KY2MnO5 [No. 71] by r2SCAN+U shifted to the HSE06 gap => theoretical energy difference ΔE (absorption onset minus band gap) 0.34 eV, direct optical absorption onset E_onset at 10 μm⁻¹ 4.29 eV, absorption coefficient at 589 nm from direct transitions 0.00 per μm, photovoltaic efficiency limit of a 0.5 μm film from direct optical transitions 6.8 %
PbBiVO5 [No. 12], (110) surface, Bi termination above O by DFT-r2SCAN => directionally averaged tensile surface stress -0.6 N/m
SrH4P2O6 [No. 2] by r2SCAN+rVV10 => exfoliation energy (E_exf) 32.3 meV/Å², E_exf 49 meV per atom, monolayer ionization potential 6.60 eV, monolayer electron affinity χ 0.38 eV
Cd3NpO6 [No. 148] by r2SCAN+U => Cd 4d orbital occupancy per atom 9.9, occupied Cd 4d band center relative to the valence band maximum -6.38 eV, Np 6d orbital occupancy per atom 1.7, occupied Np 6d band center relative to the valence band maximum -3.39 eV, Np 5f orbital occupancy per atom 3.6, occupied Np 5f band center relative to the valence band maximum -1.31 eV